Computed values

| formula | symmetry | functional | result |
|---|---|---|---|
| Mo2CuO7 | #13 | r²SCAN | unit cell volume (Z = 6) 912.6 Å³; volume per atom 15.21 Å³ |
| Sc2CsRbS4 | #187 | r²SCAN | unit cell volume (8 atoms) 200.7 Å³ |
| Ca2PtO4 | Cmmm | BEEF-vdW | unit cell volume 210.1 Å³; number of formula units Z 2 |
| Pb3Zr5 | #193 | r2SCANh | volume of the conventional unit cell 375.4 Å³; number of formula units Z 2 |
| Ga4P3N | #215 | GGA-PBEsol | cell volume 140.9 Å³; number of formula units Z 1; volume per atom 17.61 Å³ |
| WTaN2 | #36 | r²SCAN | conventional cell volume 167.4 Å³; number of formula units Z 4 |
| ZnSiCl6 | #147 | r²SCAN | unit-cell volume 551.8 Å³; number of formula units Z 3 |
| Rh4La3Ge4 | #71 | r²SCAN | volume of the unit cell 451.4 Å³; number of formula units Z 2; volume per atom 20.52 Å³ |
| Tl2Te | P63/mmc | r2SCAN+rVV10 | unit-cell volume 212.3 Å³; number of atoms in the cell 6; volume per atom 35.38 Å³ |
| C2Si3O10 | #5 | MACE-MPA-0 (machine-learned potential) | volume of the conventional unit cell 469.3 Å³; number of formula units Z 2 |
| Mg6Pd3Sn | C2/c | r²SCAN | conventional cell volume (Z = 4) 750.0 Å³ |
| Al3InP3As | #156 | SCAN+rVV10 | unit-cell volume 176.8 Å³; number of formula units Z 1; volume per atom 22.10 Å³ |
| NbTa5C3 | #8 | r²SCAN | unit cell volume 249.0 Å³; number of atoms in the cell 18 |
| Li2O2 | #15 | r²SCAN | unit cell volume 137.1 Å³; number of atoms in the cell 16 |
| Pb2Na2Ge2O7 | #147 | r²SCAN | volume of the conventional unit cell (Z = 1) 198.4 Å³; volume per atom 15.26 Å³ |
| LiPtTi4 | #123 | r²SCAN | volume of the unit cell (6 atoms) 100.5 Å³; volume per atom 16.75 Å³ |
| Ti4Ca4O11 | #1 | r²SCAN | unit cell volume (Z = 1) 225.5 Å³ |
| Co3Ir | Pnma | r²SCAN | unit cell volume 189.4 Å³; number of atoms in the cell 16 |
| In4Cu4AgPd3 | #156 | SevenNet-0 (machine-learned potential) | cell volume V 197.3 Å³; number of atoms in the cell 12 |
| Sn2Sc2Mg | #127 | optPBE-vdW | conventional cell volume (Z = 2) 236.4 Å³ |
| Au2ClBr | P3m1 | r²SCAN | volume of the unit cell 102.6 Å³; number of atoms in the cell 4 |
| CaCu5-type Ni5La | #191 | GGA-PBEsol | cell volume (6 atoms) 81.95 Å³ |
| PbSn2Si5 | #8 | MACE-MPA-0 (machine-learned potential) | cell volume V 418.1 Å³; number of atoms in the cell 16 |
| Ru4Cu3O12 | #204 | r²SCAN | unit cell volume (38 atoms) 395.6 Å³; volume per atom 10.41 Å³ |